First-principles data

Task: estimate the HSE result for AgCd2InS4 in Cm.
Answer: calculated smallest direct band-gap energy Eg,dir 1.23 eV

Q: What does HSE give for Cs3S4V in Pnma?
A: The calculated smallest direct band-gap energy Eg,dir is 2.88 eV and the calculated SOC-corrected band gap is 2.87 eV.

Task: estimate the GW (G0W0@r2SCAN) result for triclinic perovskite bismuth nickelate.
Answer: calculated smallest direct band-gap energy Eg,dir 1.22 eV, absolute energy difference between the majority- and minority-spin VBMs 0.09 eV, magnitude of the conduction-band-edge exchange splitting 0.07 eV, QP weight at the VBM 0.63 and quasiparticle residue at the bottom of the conduction band 0.72

Task: estimate the HSE result for Sr5W3O14 in Cc.
Answer: calculated smallest direct band-gap energy Eg,dir 4.07 eV, calculated SOC-corrected band gap 3.80 eV and calculated SOC-corrected minimum direct gap 4.03 eV

Q: What does HSE give for Br5Cs2PbRb in Immm?
A: The calculated smallest direct band-gap energy Eg,dir is 3.46 eV, the calculated SOC-corrected band gap is 2.75 eV and the calculated SOC-corrected minimum direct gap is 2.85 eV.

Task: estimate the HSE result for CoHgNpO6 in P-31c.
Answer: calculated smallest direct band-gap energy Eg,dir 2.03 eV, calculated SOC-corrected band gap 1.63 eV and calculated SOC-corrected minimum direct gap 1.63 eV

Task: estimate the r2SCAN+U result for Ni4O(PO4)2 in P21/c.
Answer: calculated smallest direct band-gap energy Eg,dir 3.17 eV

Q: What does HSE give for F8HgNa2Zn in P-1?
A: The calculated smallest direct band-gap energy Eg,dir is 1.55 eV and the calculated SOC-corrected band gap is 1.48 eV.

Task: estimate the HSE result for As3Be3Gd in R-3.
Answer: calculated smallest direct band-gap energy Eg,dir 1.39 eV

Task: estimate the HSE result for HfGeVO6 in P42nm.
Answer: calculated smallest direct band-gap energy Eg,dir 3.26 eV and calculated SOC-corrected band gap 3.17 eV